Calculated properties

Compound, Space group, Theory, Result
Zr₃P, "I4̄, No. 82", r2SCAN meta-GGA, conventional cell volume 634.8 Å³; number of formula units Z 8; volume per atom 19.84 Å³
Ca₂Al₂S₂Se₃, "P3̄m1, No. 164", rev-vdW-DF2, conventional cell volume (9 atoms) 222.8 Å³
B2 MgLi, -, DFT (PBEsol), conventional cell volume 39.97 Å³; number of formula units Z 1; volume per atom 19.98 Å³
K₄Ni₃O₆, "P1, No. 1", r2SCAN+U, conventional cell volume 211.1 Å³; number of formula units Z 1